Compound, Space group, System, Functional, Result
MgRh₂Ge₂, P2₁/m, -, DFT (r2SCAN), resistivity times mean free path along worst axis 28.2 ×10⁻¹⁶ Ω m²
PtCu₂Au₈, C2/m, -, DFT (r2SCAN), field gradient Vzz (Cu) -0.45 ×10²¹ V/m²; field gradient's asymmetry (Cu) 0.97; quadrupole coupling size (Cu) 2.38 MHz; highest NQR line (Cu) 1.36 MHz
ordered AcGa₀.₅Al₀.₅O₃, Fm3̄m, -, DFT (r2SCAN), formation energy -3.28 eV per atom
niobium tin carbide MAX phase, -, -, DFT (r2SCAN), states at Fermi level with spin-orbit coupling 0.41 per eV per atom
Ac₃SbS₆, Cmc2₁, -, r2SCAN+rVV10, mean Bader charge (Ac) 2.10 e; mean Bader charge (Sb) 1.23 e; mean Bader charge (S) -1.25 e
film of I4/mmm Mn₃Ga(112) on P3̄m1 ZrTe₂(0001), -, -, r2SCAN+rVV10, work of separation 0.85 J/m²; shortest distance across 2.67 Å; contact potential -0.35 eV
SnGe₂N₄, I4̄2d, "neutral Sn_Ge center, 28-atom supercell, referenced to the pure elements", DFT (r2SCAN), formation energy 0.94 eV
MoPt, Pmma, -1% uniaxial strain along [100], MEAM (force field), "energy relative to the unstrained cell 1.681 meV/atom; uniaxial stress, positive in tension -3.652 GPa"